Calculated properties

compound & space group & method & bulk elastic modulus [GPa] \\
\hline
Hf6Al2PN & C2/m & PET-OMat-S (machine-learned potential) & 130 \\